{"formula": "Cs2Cu7Te2Se4", "sg": "Cmm2, #35", "xc": "DFT (r2SCAN)", "V/N [Å3/atom]": 23.3}
{"formula": "Cs2HgI2F2", "sg": "I4/mmm, #139", "xc": "r2SCAN+rVV10", "V/N [Å3/atom]": 31.5}